compound  space group  system  method  result
Nb2PtZn  #47  -  r²SCAN  Nb 4d partial density of states at the Fermi level per eV per Nb atom 0.83; Pt 5d partial density of states at the Fermi level per eV per Pt atom 0.25; Zn 3d partial density of states at the Fermi level per eV per Zn atom 0.023
HfBe(010)  #63  terminated by Hf over Be  r²SCAN  mean in-plane tensile surface stress 2.0 N/m